When a V_{F} center in Ca1 F8 In2 (C2/m) (4i site at (0.19, 0, 0.81), under the growth conditions most favorable for the defect) is calculated with r2SCAN with HSE06 band edges, the formation energy for E_F in the middle of the band gap is -0.80 eV.

We ran HSE06 hybrid DFT on Ba1 Eu1 Na1 O9 Si3 (P2₁2₁2₁) and found that its computed direct band gap is 3.76 eV.

We ran r2SCAN meta-GGA on Al4 Fe1 Ir5 (P4/mmm) and found that its real part of the relative permittivity at 633 nm is 5.5 and its imaginary part of the dielectric function at 633 nm is 17.

When TiW2Re (Pmma) is calculated with r2SCAN meta-GGA, the net spin moment is 0.00 μ_B/atom.

We ran r2SCAN meta-GGA on K/Si(110) and found that its interfacial energy γ is 0.731 J/m2.

When As1 C1 Cr1 Li2 O7 (P2₁/m) is calculated with r2SCAN+U, the hull distance is 43 meV per atom and the ρ is 3.20 g cm⁻³.

We ran r2SCAN meta-GGA on Ga3 In1 Pd1 (P2₁/m) and found that its Bader partial charge averaged over Pd sites is -0.87 e, its Bader partial charge averaged over In sites is 0.30 e and its Bader partial charge averaged over Ga sites is 0.19 e.

We ran r2SCAN meta-GGA on Pd1 Ru1 Zr4 (P4/mmm) and found that its electrical resistivity at 300 K is 32.7 micro-ohm cm.

We ran r2SCAN meta-GGA on Ge1 Mn1 Yb1 (Pnma) and found that its net spin moment is 0.00 μ_B/atom.

We ran r2SCAN meta-GGA on La3VN5 (I4/mcm) and found that its V/N is 15.0 A^3/atom.

We ran r2SCAN meta-GGA on the C_{O}-Mg_{Hf} associate in monoclinic hafnium oxide (P2₁/c) and found that its lowest energy found at a separation of 3.84 Å relative to the nearest-neighbor pair (charge state -4) is -0.83 eV, its lowest energy found at a separation of 4.02 Å relative to the nearest-neighbor pair (charge state -4) is -0.70 eV, its lowest energy found at a separation of 4.24 Å relative to the nearest-neighbor pair (charge state -4) is -0.83 eV, its lowest energy found at a separation of 4.36 Å relative to the nearest-neighbor pair (charge state -4) is -0.89 eV, its lowest energy found at a separation of 4.45 Å relative to the nearest-neighbor pair (charge state -4) is -0.78 eV and its lowest energy found at a separation of 4.49 Å relative to the nearest-neighbor pair (charge state -4) is -0.66 eV.

When KPaBr5 (C2/c) is calculated with r2SCAN+rVV10, the electron effective mass m* is 20.00 m0.